DFT results

compound	symmetry	theory	calculated band gap [eV]	experimental value
Ag$_2$BaGeS$_4$	I-42m, No. 121	HSE06	1.70	band gap 2.02 eV (tetragonal)